HfZrTa2Se8 [P2/m]; rev-vdW-DF2; unit cell volume: 279.2 Å³; number of atoms in the cell: 12
TiNb3Te3I5 [Cm]; r²SCAN+rVV10; unit cell volume (Z = 2): 718.8 Å³
TlFe₃Te₃ [P6₃/m, No. 176]; r²SCAN+rVV10; unit cell volume: 318.8 Å³; number of atoms in the cell: 14
Ag₃NbSe₄ [Ima2, No. 46]; PET-OMAD-S (machine-learned potential); unit cell volume: 788.3 Å³; number of atoms in the cell: 32; volume per atom: 24.63 Å³
Na3LuBr6 [P-31c]; DFT (PBE); volume of the conventional unit cell (20 atoms): 646.6 Å³
In₂Ge₃Te₃O₁₈ [P321, No. 150]; DFT (r2SCAN); conventional cell volume (26 atoms): 307.8 Å³
ZrWC2 [R-3m]; DFT (r2SCAN); volume of the conventional unit cell (hexagonal axes): 137.9 Å³; number of formula units Z: 3
ZrTiPt₂Si₂ [Pmn2₁, No. 31]; DFT (r2SCAN); unit cell volume: 187.2 Å³; number of atoms in the cell: 12; volume per atom: 15.60 Å³